Calculated properties

Q: What does DFT (r2SCAN) give for Mg3CoAl3Si2 (P-62m)?
A: The G is 37.6 GPa, the elastic modulus (E) is 98.1 GPa, the negative ratio of transverse to axial strain is 0.31, the ρ is 3.05 g/cm3, the incompressibility K is 81.7 GPa and the universal anisotropy index A^U is 4.9.

Q: What does r2SCAN+U give for B2 Co1 O6 Sn1 (No. 148) (at 300 K)?
A: The cubic-to-harmonic force ratio in percent at classical thermal displacements is 13, the Γ_4ph as a percentage of Γ_total for heat-carrying phonons is 4 and the 100 × κC/(κP + κC) is 2.

Q: What does r2SCAN+rVV10 give for La2O2S(0001) (P-3m1) on top of Y2Ge2O7(100) (P4_32_12)?
A: The ideal work of separation is 1.44 J/m^2, the minimum atom–atom distance between film and substrate is 1.74 Å and the interface dipole Δ is -0.0913 eV.

Task: estimate the DFT (r2SCAN) result for Ba2Pd4CuSn3 (P-4m2).
Answer: density of states at the Fermi level with spin-orbit coupling 0.52 per eV per atom